With r²SCAN, we obtain for half-Heusler YAuSn (F-43m) (remark: may be too low, without LO-TO splitting) a phonon cut-off frequency ν_max of 186 cm^-1.